DFT results

Ni2InSn in P6_3/mmc, #194 by LAK -> cell volume V (8 atoms) 134.8 Å³
Au2MoO4 in Fd-3m, #227 by PET-OMAD-S (machine-learned potential) -> volume of the unit cell 811.0 Å³, number of atoms in the cell 56
C7H6CuMo2N4O7 in P-1 by r²SCAN+rVV10 -> cell volume 545.4 Å³, number of formula units Z 2
BaGaGeF in P4/nmm by DFT (r2SCAN) -> unit cell volume (Z = 2) 176.8 Å³
Xe (xenon) in Fm-3m, #225 by PET-MAD-S 1.6+D3(BJ) (machine-learned potential) -> cell volume (4 atoms) 235.9 Å³
HgIrCl6 in C2, #5 by rev-vdW-DF2 (remark: doubtful) -> volume of the unit cell 401.5 Å³, number of formula units Z 2
KC2N2I in C2/m, #12 by r²SCAN+rVV10 -> unit cell volume 283.9 Å³, number of formula units Z 2
Ru (elemental ruthenium) in Fmm2, #42 by DFT (r2SCAN) -> volume of the unit cell 163.8 Å³, number of atoms in the cell 12
zinc-blende indium monoantimonide in F-43m, #216 by LAK -> volume of the conventional unit cell 300.2 Å³, number of formula units Z 4
MnPt8 in I4/mmm, #139 by DFT (r2SCAN) -> unit-cell volume (Z = 2) 272.5 Å³
RbAgRu2O8 in C2/m, #12 by DFT (r2SCAN) -> unit cell volume 414.2 Å³, number of formula units Z 2
KB6 (potassium hexaboride) in Pm-3m, #221 by PET-MAD-S 1.6 (machine-learned potential) -> unit-cell volume (Z = 1) 74.76 Å³
Li8Mn2Pd2O11 in P1, #1 by r²SCAN+U -> volume of the conventional unit cell (Z = 1) 206.1 Å³, volume per atom 8.960 Å³
fcc nickel by BLYP -> unit cell volume (4 atoms) 44.87 Å³
Mn3B3C in P63/mmc by DFT-PBE -> cell volume V (Z = 2) 148.4 Å³
GeBiSbSe4 in I-4m2, #119 by DFT-PBEsol -> unit cell volume (Z = 2) 367.0 Å³, volume per atom 26.22 Å³
Heusler Pd2ZrSn by rVV10 -> cell volume V (16 atoms) 298.7 Å³, volume per atom 18.67 Å³
LiFe6P4 in P-6m2, #187 by DFT (r2SCAN) -> conventional cell volume (Z = 1) 130.9 Å³, volume per atom 11.90 Å³
Sc4TiN5 in I4/m by DFT (r2SCAN) -> cell volume V (20 atoms) 219.2 Å³
Li2Pt3B in P4_332, #212 by DFT (r2SCAN) -> unit-cell volume (Z = 4) 312.7 Å³
YAg3 in Pmmn, #59 by DFT (r2SCAN) -> unit cell volume (8 atoms) 160.6 Å³
GdPd15Se31Cl in P1 by r²SCAN+rVV10 -> volume of the unit cell 1069 Å³, number of formula units Z 1, volume per atom 22.27 Å³
YCd4O(BO3)3 in Cm, #8 by revPBE -> conventional cell volume 455.4 Å³, number of atoms in the cell 36
Ca8Rh in Fm-3m, #225 by DFT-PBEsol -> unit cell volume (36 atoms) 1335 Å³